Simulation summary

## cubic Ta₃NbCo₄Ge₄ [P4̄3m, No. 215], uniaxial [110] strain of +1%, laterally clamped
HSE12 results
lowest optical-branch frequency at the BZ center (negative for an imaginary mode): 118.7 1/cm

## pre-perovskite lead titanate [I4/m, No. 87]
AK13 results
calculated bandgap: 2.8 eV

## monoclinic TaWS₄ [Pm, No. 6]
r2SCAN+rVV10 results
bulk elastic modulus: 59 GPa

## rhombohedral ZnInPS [R3m, No. 160]
r2SCAN meta-GGA results
strongest IR peak position: 206 1/cm
intensity of the strongest infrared line: 479 km/mol
total IR intensity: 1352 km/mol
ωLO,max: 366 1/cm

## orthorhombic Ba₂LaGeS₅ [Cmc2₁, No. 36]
r2SCAN+rVV10 results
formation energy per atom: -1.9 eV per atom

## Hf3Si [I-4]
r2SCAN meta-GGA results
crystallographic density Dx: 11.79 g/cm^3
average distance from each atom to its closest neighbor: 2.727 angstrom
a-axis lattice constant: 10.86 angstrom
lattice parameter c: 5.381 angstrom
mean distance between the Hf site and its first-shell neighbors: 3.090 angstrom

## cubic copper ditelluride (CuTe₂) [Pa3̄, No. 205]
r2SCAN meta-GGA results
Cu RMS displacement per axis at 298 K: 0.134 angstrom
Te RMS displacement per axis at 298 K: 0.110 angstrom

## orthorhombic VWAsP [Pmn2₁, No. 31]
r2SCAN meta-GGA results
mean Bader atomic volume of vanadium: 9.8 Å3
mean Bader atomic volume of tungsten: 14.9 Å3
mean Bader atomic volume of arsenic: 18.5 Å3
mean Bader atomic volume of phosphorus: 16.8 Å3